Calculated properties

When CsMnP (space group P4/nmm) is calculated with r2SCAN+rVV10, the F_vib(50 K) is 29 meV/atom, the F_vib(100 K) is 23 meV/atom, the F_vib(200 K) is 1 meV/atom, the F_vib(298 K) is -32 meV/atom, the F_vib(600 K) is -176 meV/atom and the F_vib(1000 K) is -427 meV/atom.

We ran DFT-r2SCAN on B2GaRh5Zn2 (space group P4/mbm) and found that its absorption cross section per unit volume of a small sphere in water from 400 to 700 nm is 17 μm²/μm³ and its absorption cross section per unit volume of a small sphere in water from 700 to 1350 nm is 6.6 μm²/μm³.

When MoO2(010) [P21/c] on top of NiB(010) [Cmcm] is calculated with r2SCAN+rVV10, the work of separation is 0.799 J/m², the minimum distance across the interface d_min is 1.44 Å and the contact potential is 0.787 eV.

When C20H16Br2 (space group P-1) is calculated with r2SCAN+rVV10, the energy separation ΔE to the next valence band is 0.20 eV.

We ran Boltzmann equation in the hybrid HSE06 on InV2O6 (space group P-1) and found that its mean fractional phonon linewidth ⟨Γ/ω⟩ at T = 300 K from HSE06 is 3.3 %.

We ran DFT-r2SCAN on rock-salt HNi and found that its plasma energy is 5.85 eV, its root-mean-square Fermi velocity is 4.70 ×10⁵ m/s and its figure of merit ρ_0λ is 6.95 ×10⁻¹⁶ Ω m².

We ran DFT-r2SCAN on Pt2RbS3 (space group R-3m) (remark: without LO-TO splitting) and found that its ω_max(Γ) is 352 cm⁻¹.

When Sr2FeGeN (space group P21/m) is calculated with DFT-r2SCAN, the Sr 4d projected DOS at the Fermi level (states/eV per Sr atom) is 0.094, the Fe 3d projected DOS at the Fermi level (states/eV per Fe atom) is 0.18, the Ge 4s projected DOS at the Fermi level (states/eV per Ge atom) is 0.010, the Ge 4p projected DOS at the Fermi level (states/eV per Ge atom) is 0.30 and the N 2p projected DOS at the Fermi level (states/eV per N atom) is 0.13.

When a (010)-oriented surface of Ge3Mn2PdSc3 (space group Amm2) (thickness t = 22.5 Å) is calculated with MACE-MPA-0 (machine-learned potential) (remark: not the ground state), the surface energy is 1.6 J/m².

We ran r2SCAN+rVV10 on KGdS2 (space group R-3m) and found that its electron DOS mass m_de is 1.2 m_0, its effective density of states for electrons at T = 300 K is 3.5e+19 cm^-3, its energy offset of the next same-spin conduction band is 0.04 eV, its hole effective mass is 0.97 m_0, its density of states effective mass of holes is 1.7 m_0 and its valence band effective density of states N_v at 300 K is 5.4e+19 cm^-3.

When Li2OSbY (space group P4/mmm) is calculated with DFT-HSE06, the calculated band gap is 0.0 eV.

When Mg2Pt9Ru (space group P4/mmm) is calculated with DFT-HSE06, the calculated band gap is 0.0 eV.

When SrAgScTe3 (space group P21/m) is calculated with HSE06 + spin-orbit coupling, the intrinsic Seebeck coefficient at 900 K is -45 uV/K.

When Hf3Pt2Si3 (space group Cmcm) is calculated with DFT-r2SCAN, the imaginary dielectric function ε_2 (interband only) at 3 eV is 15 and the imaginary dielectric function ε_2 (interband only) at 5 eV is 10.

We ran DD-RSH-CAM on a N-for-O substitution (N_O) in BaO6PdTe (space group P312) and found that its (+1/0) CTL above the VBM is 0.31 eV, its (+1/0) CTL below the CBM is 4.62 eV, its (0/-1) CTL above the VBM is 3.86 eV and its (0/-1) CTL below the CBM is 1.07 eV.

We ran DFT-r2SCAN on Mg2ZnAl (space group Pmmm) and found that its L* value is 93, its color coordinate a* is -1, its b* is -1 and its C* is 1.

We ran DFT-r2SCAN on LiTeF5 (space group Cc) and found that its mean atomic volume is 15 Å^3/atom.

We ran r2SCAN with HSE06 band edges on CaSi on Si(110), with segregated As (remark: this method failed a lab check: a barrier's change on adding atoms) and found that its electron barrier height is 0.466 eV and its hole barrier height is 0.653 eV.

When La4PdRh3 (space group Pmm2) is calculated with DFT-r2SCAN, the G is 18.4 GPa, the Young's modulus is 51.2 GPa, the Poisson's ratio σ is 0.39, the D_calc is 8.38 g/cm^3, the bulk modulus B is 78.4 GPa and the A_U is 1.1.

When Cl6HgPbRb2 (space group R-3) is calculated with r2SCAN+rVV10 shifted to the HSE06 gap, the refractive index at 589 nm (E ⊥ c) is 2.02 and the refractive index at 589 nm for light polarized along c is 1.97.

We ran r2SCAN+rVV10 on Cu3Au(100) [Pm-3m] on top of NbO(100) [Pm-3m] and found that its work of separation is 3.29 J/m², its minimum distance across the interface d_min is 2.29 Å and its contact potential is 1.12 eV.

We ran DFT-r2SCAN on RuSiP3O11 (space group R-3c) (at 600 K) and found that its intragrain lattice thermal conductivity along a for a grain size of 100 nm is 2.2 W m⁻¹ K⁻¹, its single-grain lattice thermal conductivity κ_l (b axis, 100 nm grain) is 2.2 W m⁻¹ K⁻¹ and its lattice contribution to the thermal conductivity along c within one grain of size 100 nm is 2.5 W m⁻¹ K⁻¹.

We ran DFT-HSE06 on Ag5Cl2S4Sb (space group Amm2) and found that its calculated direct band gap is 1.81 eV, its calculated E_gap with SO coupling is 1.79 eV and its calculated minimum direct band gap with spin-orbit coupling is 1.79 eV.

We ran DFT-r2SCAN on LaNO2Ti (space group I212121) and found that its effective electron mass in the a direction is 0.60 m_0, its electron effective mass along the b axis is 0.71 m_0 and its m_e* along c is 4.2 m_0.

When the (010) surface of Ba2TiO4 (space group P21/c) (ending in half a plane of Ba2O2 over Ba, 2 O, Ti, O, O, Ti, 2 O, Ba and Ba2O2, from the bulk band edges) is calculated with DFT-HSE06, the surface electron affinity (EA) is -0.6 eV.

When AlIrRhTi (space group F-43m) is calculated with DFT-r2SCAN, the absorption cross section per unit volume of a small sphere in water from 400 to 700 nm is 8.8 μm²/μm³ and the absorption cross section per unit volume of a small sphere in water from 700 to 1350 nm is 4.6 μm²/μm³.

When Ir4Ti5W (space group P4/mmm) is calculated with DFT-r2SCAN, the maximum ρλ over the transport axes is 42.4 ×10⁻¹⁶ Ω m².

When a Cu-for-Zr substitution (Cu_Zr) in tetragonal O2Zr is calculated with r2SCAN with HSE06 band edges, the (+2/+1) CTL above the VBM is 1.30 eV, the (+2/+1) CTL below the CBM is 4.41 eV, the (+1/-1) CTL above the VBM is 1.47 eV and the (+1/-1) CTL below the CBM is 4.23 eV.

We ran DFT-r2SCAN on IrO6Ru2 (space group P321) and found that its formation energy from the elements is -1.0 eV/atom.

We ran DFT (LDA) on In2PbF4 (space group I4/mmm) and found that its formation energy from the elements is -2.1 eV/atom.

We ran DFT-r2SCAN on Fe2HfLa (space group P2/m) and found that its formation energy from the elements is -0.1 eV/atom.

We ran r2SCAN+rVV10 on AgYTe2(100) [P-421m] on top of Si(100) [Fd-3m] and found that its minimum distance across the interface d_min is 2.47 Å and its interface dipole is 0.467 eV.